First-principles data

Calculations on Ba3SrAg4 (space group Pm) with r2SCAN yield a formation energy per atom of -0.26 eV atom⁻¹.

With r2SCAN+U, we obtain for Sr₄CuRu₃O₁₂ (space group #139) a shortest Ru–O bond length of 1.90 Å, a shortest Cu–O bond length of 1.94 Å and a shortest Sr–O bond length of 2.77 Å.

Calculations on HfPtSe₂Te₂ (space group #8) with rVV10 yield a volume of 26.6 Å³ per atom.

Calculations on ordered Ti₃Mo₀.₅W₀.₅Ge₂ (space group #12) with HSE06 yield a density of states N(E) averaged over approximately E_F ± 0.4 eV of 0.556 states/eV per atom.

With r2SCAN, we obtain for HfCuGa (space group #194) an occupation n_4p per Ga atom of 2.7 and a Ga 4p-band center vs. E_F (occupied states) of -2.83 eV.

With vdW-DF-C09, we obtain for Ba₃Mg₃AsP₂H₃ (space group #146) a calculated E_gap of 1.57 eV.

Calculations on LuNi2Si2 (space group I4/mmm) with r2SCAN yield a volume of 14.2 Å³ per atom.

With r2SCAN, we obtain for Cs2Mo3O9(TeO3) (space group P63) a splitting of the top two valence bands of 0.00 eV.